DFT results

[r2SCAN meta-GGA] PtCu₆In (P-6m2), at 5 GPa: lattice constant a = 5.255 Å, lattice constant c = 4.262 Å, density = 11.26 g/cm³, mean distance to the nearest neighbour = 2.560 Å, shortest distance from Cu to its first shell of neighbours = 2.500 Å, longest distance from Cu to its first shell of neighbours = 2.754 Å
[HSE06+D3] HfW₂O₈ (P-3m1): lattice constant a = 5.845 Å, lattice constant c = 6.198 Å, density = 6.105 g/cm³, mean distance to the nearest neighbour = 1.790 Å, mean spacing of the layers = 6.198 Å
[r2SCAN meta-GGA] PdZnO₂ (R-3m): lattice constant a = 2.970 Å, lattice constant c = 18.14 Å, density = 7.327 g/cm³, mean distance to the nearest neighbour = 1.954 Å, shortest distance from O to its first shell of neighbours = 1.927 Å, longest distance from O to its first shell of neighbours = 2.035 Å
[r2SCAN meta-GGA] Y₃Se₂SF₃ (R32): lattice constant a = 6.844 Å, lattice constant c = 11.86 Å, density = 5.322 g/cm³, mean distance to the nearest neighbour = 2.510 Å
[r2SCAN meta-GGA] Cr (Im-3m), V substituting for Cr, 1 in 32: lattice constant a = 2.833 Å, mean distance from the doped site to its 8 nearest neighbours = 2.472 Å, change in volume per atom = 0.432 %
[HSE06 hybrid DFT] FrRbNaSb (P-3m1): lattice constant a = 5.738 Å, lattice constant c = 12.86 Å, density = 4.106 g/cm³, mean distance to the nearest neighbour = 3.592 Å
[HSE06 hybrid DFT] NaBiHf2O6 (Imm2), +1% uniaxial strain along [001]: lattice constant a = 5.749 Å, lattice constant b = 7.942 Å, lattice constant c = 5.819 Å, density = 8.562 g/cm³, mean distance to the nearest neighbour = 2.115 Å, shortest distance from Bi to its first shell of neighbours = 2.286 Å
[r2SCAN+rVV10] SnPS3 (R-3): lattice constant a = 6.587 Å, lattice constant c = 19.22 Å, density = 3.392 g/cm³, mean distance to the nearest neighbour = 2.208 Å, mean distance from P to its 4 nearest neighbours = 2.078 Å; vs experiment: SnPS3 (monoclinic, second modification): density 3.56 g/cm³